DFT results

According to LDA, trigonal ScInGaAl₃P₆ (P3, no. 143) has a unit cell volume of 259.0 Å³, a number of formula units Z of 1 and a volume per atom of 21.59 Å³.
At the r2SCAN level, FeB-type TiSi (Pnma) shows a volume of the conventional unit cell of 117.9 Å³, a number of atoms in the cell of 8 and a volume per atom of 14.74 Å³.
At the r2SCAN level, hexagonal Y₂ScSi₆ (P6/mmm, no. 191) shows a conventional cell volume of 165.9 Å³ and a number of formula units Z of 1.
At the r²SCAN+U level, rhombohedral MnZrO₃ (R3̄, no. 148) shows a conventional cell volume (hexagonal axes) of 369.9 Å³ and a number of atoms in the cell of 30.